At the r2SCAN+U level, perovskite samarium orthochromite shows a NN Cr–O separation of 1.98 angstrom and a NN Sm–O separation of 2.31 angstrom.

At the r2SCAN meta-GGA level, monoclinic Na4GeO3 (space group Cc) shows a NN Ge–O separation of 1.83 angstrom and a NN Na–O separation of 2.24 angstrom.

According to r2SCAN meta-GGA, cubic CuSbSe (space group P213) has a NN Cu–Se separation of 2.57 angstrom and a NN Sb–Se separation of 2.64 angstrom.

According to r2SCAN+rVV10, triclinic C14H22O4 (space group P-1) has a NN H–O separation of 0.99 angstrom, a NN C–H separation of 1.08 angstrom and a NN C–O separation of 1.23 angstrom.

At the r2SCAN meta-GGA level, triclinic scandium zirconate (space group P1) shows a NN Sc–O separation of 2.05 angstrom and a NN Zr–O separation of 2.05 angstrom.

At the r2SCAN meta-GGA level, tetragonal MgCoZn2 (space group I4/mmm) shows a NN Mg–Co separation of 2.63 angstrom and a distance between nearest zinc atoms of 2.63 angstrom.

At the r2SCAN meta-GGA level, monoclinic La4In (space group P21/c) shows a distance between nearest lanthanum atoms of 3.30 angstrom and a NN La–In separation of 3.35 angstrom.

At the r2SCAN+U level, triclinic K8Li3Cr4O16 (space group P1) shows a NN Cr–O separation of 1.64 angstrom, a NN Li–O separation of 1.86 angstrom and a NN K–O separation of 2.58 angstrom.